With DFT (PBEsol), we obtain for ZrTi3B2 in Cm a unit cell volume (12 atoms) of 163.5 Å³.

With r²SCAN+rVV10, we obtain for CuSe3Br in Pmna a cell volume V of 497.6 Å³ and a number of formula units Z of 4.

Calculations on ScTaSiGe in Pmc2₁ with DFT (PBEsol) yield a conventional cell volume (8 atoms) of 131.6 Å³.

Calculations on ordered Hf₂In₀.₅Ga₀.₅ in C2/m with DFT (PBEsol) yield a unit cell volume of 241.1 Å³ and a number of atoms in the cell of 12.

Calculations on Sr2PbO4 in I4/mmm with SevenNet-0 (machine-learned potential) yield a volume of the conventional unit cell (14 atoms) of 235.0 Å³ and a volume per atom of 16.79 Å³.

With r2SCAN meta-GGA, we obtain for Rb₂UO₄ in Cmmm a conventional cell volume of 334.0 Å³ and a number of formula units Z of 2.

Calculations on Pb₄GeSn₃ in Cm with HSE06 hybrid DFT yield a unit-cell volume of 586.9 Å³ and a number of formula units Z of 2.

With r2SCAN meta-GGA, we obtain for CsCo₂TaSe₆ in Cm a cell volume V (20 atoms) of 556.2 Å³ and a volume per atom of 27.81 Å³.

With r2SCAN meta-GGA, we obtain for RbNa₅O₃ in P4/nmm a cell volume V (Z = 2) of 272.5 Å³.

With r2SCAN meta-GGA, we obtain for CuAg₆ in C2/m a unit cell volume of 230.9 Å³ and a number of formula units Z of 2.

Calculations on KAgNb₂O₆ in R3 with r2SCAN meta-GGA yield a unit cell volume (hexagonal axes) of 381.3 Å³, a number of formula units Z of 3 and a volume per atom of 12.71 Å³.

With r²SCAN+rVV10, we obtain for Na₃PuI₆ in C2 a conventional cell volume of 762.2 Å³ and a number of atoms in the cell of 20.

With DFT (PBE), we obtain for PbVO2S in P4/mmm a unit cell volume (Z = 1) of 75.18 Å³.

With SCAN+rVV10, we obtain for NbMnAl₂ in Imm2 a unit cell volume of 111.4 Å³ and a number of atoms in the cell of 8.

Calculations on MoAs2 in P-6m2 with r2SCAN meta-GGA yield a cell volume of 57.08 Å³ and a number of atoms in the cell of 3.

With r²SCAN+rVV10, we obtain for Rb₂CuVS₄ in C2 a cell volume V (Z = 4) of 809.0 Å³ and a volume per atom of 25.28 Å³.

Calculations on Ta₃WAl₁₂ in Immm with r2SCAN meta-GGA yield a unit cell volume of 493.2 Å³ and a number of atoms in the cell of 32.

Calculations on Sr₂ScTaO₆ in Pmm2 with DFT (PBEsol) yield a unit cell volume of 132.2 Å³ and a number of formula units Z of 1.

Calculations on HfH2Se2 in C2/m with SevenNet-0+D3(BJ) (machine-learned potential) (remark: doubtful: it relaxed to a cell whose proportions differ from the given one's by over 8%) yield a volume of the unit cell of 176.9 Å³ and a number of atoms in the cell of 10.

Calculations on ZrSe₂ in R3̄m with r²SCAN+D4 yield a cell volume (hexagonal axes, 9 atoms) of 241.1 Å³ and a volume per atom of 26.79 Å³.

Calculations on BaSrBi2O2Se3 in Cm with HSE06 hybrid DFT yield a cell volume of 466.7 Å³ and a number of formula units Z of 2.

Calculations on NbReP in Pnma with SevenNet-l3i5 (machine-learned potential) yield a volume of the unit cell (12 atoms) of 178.6 Å³.

Calculations on NaTi₂BrCl₈ in P2₁ with r²SCAN+U+rVV10 yield a volume of the unit cell of 610.6 Å³ and a number of atoms in the cell of 24.

Calculations on AgSn₂ in C2/m with DFT (PBEsol) yield a volume of the unit cell (Z = 4) of 275.4 Å³.